{"compound": "rhombohedral Sr2Hf7O16", "space_group": "R-3", "method": "r²SCAN, harmonic", "highest r2SCAN phonon frequency [cm⁻¹]": 789, "r2SCAN frequency of the softest cell-doubling mode (imaginary shown as negative) [cm⁻¹]": 55, "ω_upper/ω_lower of the lowest phonon gap (r2SCAN, 1 if none)": 1.05, "harmonic vibrational heat capacity per unit volume at 298 K calculated with r2SCAN [MJ/(m³·K)]": 2.566}
{"compound": "tetragonal V2MnB2", "space_group": "P4/mbm", "method": "r²SCAN, harmonic", "highest r2SCAN phonon frequency [cm⁻¹]": 757, "r2SCAN frequency of the softest cell-doubling mode (imaginary shown as negative) [cm⁻¹]": 157, "ω_upper/ω_lower of the lowest phonon gap (r2SCAN, 1 if none)": 1.51, "harmonic vibrational heat capacity per unit volume at 298 K calculated with r2SCAN [MJ/(m³·K)]": 3.205}